| Compound | Space group | Method | Remark | Result |
|---|---|---|---|---|
| Ba3CrU2S9 | P-3m1 | r2SCAN+rVV10 | - | conventional cell volume (15 atoms) 381.0 Å³ |
| trigonal TaMoN | P3m1 | PBEsol | - | conventional cell volume (3 atoms) 37.96 Å³; volume per atom 12.65 Å³ |
| tetragonal Ti4Al2Bi | P4/nmm | PBEsol | - | conventional cell volume 243.2 Å³; number of formula units Z 2 |
| trigonal In8TeSSe6 | P3m1 | r2SCAN+rVV10 | - | conventional cell volume (16 atoms) 478.4 Å³ |
| hexagonal Sc3Hf3MnSe2 | P-62m | MACE-MPA-0 (machine-learned potential) | doubtful: it relaxed to a cell whose proportions differ from the given one's by over 8% | conventional cell volume 175.7 Å³; number of atoms in the cell 9 |
| monoclinic FeV2O6 | C2/m | PBEsol | - | conventional cell volume 226.9 Å³; number of atoms in the cell 18 |
| tetragonal SnCuS2 | P4mm | rev-vdW-DF2 | - | conventional cell volume 80.66 Å³; number of formula units Z 1 |
| cubic Na2O | Pn-3m | r2SCAN | - | conventional cell volume 124.0 Å³; number of formula units Z 2; volume per atom 20.67 Å³ |
| monoclinic CoMnVS4 | Cm | PET-OMat-S (machine-learned potential) | - | conventional cell volume (14 atoms) 198.5 Å³ |
| monoclinic LuScSi2O7 | C2 | r2SCAN | - | conventional cell volume 264.9 Å³; number of atoms in the cell 22 |
| tetragonal Sr2CaAl | P4/mmm | OFR2 | - | conventional cell volume 154.5 Å³; number of formula units Z 1 |
| tetragonal Cr4TlGa | P4/nmm | PBEsol | doubtful | conventional cell volume 161.1 Å³; number of atoms in the cell 12 |
| Ac2Ge2Te | R-3m | r2SCAN+rVV10 | - | conventional cell volume (hexagonal axes, 15 atoms) 459.6 Å³ |
| orthorhombic AuSbP2F12 | Cmce | HSE06+D3 | - | conventional cell volume 1039 Å³; number of formula units Z 4 |
| tetragonal Rb5Fe2VO6 | I-42d | PBE+U | - | conventional cell volume 1180 Å³; number of formula units Z 4 |
| orthorhombic Hf2Te2HF3 | Fmmm | PBE | - | conventional cell volume (Z = 4) 742.3 Å³; volume per atom 23.20 Å³ |